Calculated properties

At the r2SCAN+rVV10 level, SiICl (No. 11) shows a cell volume V of 194.5 Å³, a number of atoms in the cell of 6 and a volume per atom of 32.41 Å³. At the r2SCAN+D3(BJ) level, SnSiO₄ (No. 65) shows a cell volume V of 117.4 Å³, a number of formula units Z of 2 and a volume per atom of 9.783 Å³. At the MACE-MPA-0 (machine-learned potential) level, Pd₅P (No. 12) shows a cell volume V of 364.6 Å³ and a number of atoms in the cell of 24. At the SevenNet-0 (machine-learned potential) level, NiIr₄Mo₅ (No. 123) shows a cell volume V of 148.3 Å³ and a number of atoms in the cell of 10. At the r2SCAN meta-GGA level, Er₃Sb₅O₁₂ (No. 217) shows a cell volume V of 1226 Å³ and a number of formula units Z of 4. According to r2SCAN meta-GGA, Ga₂Fe₂Ge₃ (No. 62) has a cell volume V (Z = 4) of 436.2 Å³. At the DFT (PBEsol) level, Co₅Mg₃O₈ (No. 6) (remark: not the ground state) shows a cell volume V of 178.1 Å³, a number of formula units Z of 1 and a volume per atom of 11.13 Å³. According to optB88-vdW, MgO (Fm-3m) has a cell volume V (8 atoms) of 75.68 Å³. According to r2SCAN meta-GGA, Pd₃Co (No. 123) has a cell volume V (4 atoms) of 56.53 Å³. According to r2SCAN meta-GGA, In₃Ni₂Sr₃ (No. 12) has a cell volume V (16 atoms) of 434.7 Å³. According to r2SCAN meta-GGA, RuNiW (No. 38) has a cell volume V of 476.6 Å³ and a number of formula units Z of 12. At the SevenNet-l3i5 (machine-learned potential) level, BiSbO4 (I41/a) shows a cell volume V (Z = 4) of 336.5 Å³. According to DFT-LDA, Bi₂ScLaO₆ (No. 146) has a cell volume V (hexagonal axes, Z = 3) of 449.4 Å³. At the r2SCAN meta-GGA level, Be₂Na₃F₈ (No. 166) shows a cell volume V (hexagonal axes) of 427.0 Å³ and a number of atoms in the cell of 39. At the SCAN+rVV10 level, Cd₂SrH₆ (No. 162) shows a cell volume V of 125.1 Å³ and a number of formula units Z of 1. According to DFT-LDA, Zn₅CdSe₆ (No. 156) has a cell volume V of 269.3 Å³ and a number of atoms in the cell of 12.